RhV6As (space group Pm-3) | DFT (r2SCAN) | convex hull distance ΔE_hull 61 meV/atom | atomization energy per atom 4.93 eV/atom | DOS at the Fermi level 1.27 per eV per atom | unrenormalized Sommerfeld coefficient γ0 23.84 mJ/(mol K²) | mass per unit volume 7.55 g/cc
Pt2RuV (space group P4/mmm) | PBEsol+DMFT | Sommerfeld constant 14.540 mJ/(mol K²)
NbPdNiTe3 (space group P2_1/m) | r2SCAN+rVV10 | convex hull distance ΔE_hull 30 meV/atom | atomization energy per atom 4.37 eV/atom | DOS at the Fermi level 0.44 per eV per atom | unrenormalized Sommerfeld coefficient γ0 6.30 mJ/(mol K²) | mass per unit volume 7.48 g/cc | formation enthalpy with spin-orbit coupling -0.424 eV/atom
amorphous Si52Al30Y18 oxide | r2SCAN+rVV10 (remark: a learned potential made the glass) | vibrational entropy at 300 K 1.80 k_B per atom | zero point energy EZP 93.5 meV/atom